Computed values

Crystal  Symmetry  Case  Theory  Remark  Result
silver(II) fluorosulfate (AgS2O6F2)  P21/c, #14  -  r2SCAN and HSE06  -  frequency of the highest polar LO mode 1347 1/cm
SrSi2O5  Cmce, #64  at 600 kelvin  r2SCAN meta-GGA  -  lattice thermal conductivity along the a axis within a single 100 nm grain 4.2 W/mK; b-axis κ_ph within one 100 nm crystallite 3.1 W/mK; intragrain lattice thermal conductivity along c for a grain size of 100 nm 1.6 W/mK
KCd4Sb3  P4/mmm  -  DFT (PBEsol)  -  average volume per atom 29.7 Å3/atom
Sc2CrIr5B2 (scandium chromium iridium boride)  P4/mbm, #127  -  r2SCAN meta-GGA  -  average Bader volume of Sc 9.4 Å3; average Bader volume of Cr 9.7 Å3; average Bader volume of Ir 18.5 Å3; average Bader volume of B 6.5 Å3
Na3Sc3PuS8 (sodium scandium plutonium sulfide)  R-3m, #166  -  HSE06 hybrid DFT  -  calculated minimum direct band gap 2.16 eV
M'-type erbium tantalate  -  -  r2SCAN meta-GGA  -  density ρ 9.53 g/cm³; decomposition energy (negative if stable) -69 meV atom⁻¹
Ge(SeO3)2  Pa-3  interstitial H  r2SCAN with HSE06 band edges  -  number of singly occupied orbitals in the +1 charge state 0.00; number of singly occupied orbitals in the 0 charge state 1; number of singly occupied orbitals in the -1 charge state 0.00
intermetallic CoPd5  P-6m2, #187  (0001)-plane biaxial strain: +1.6%  DFT-LDA  doubtful  MAE (positive for easy axis) 0.056 meV atom⁻¹; magneto-crystalline anisotropy energy (MAE) per volume (positive values favour an easy axis) 0.629 MJ/m³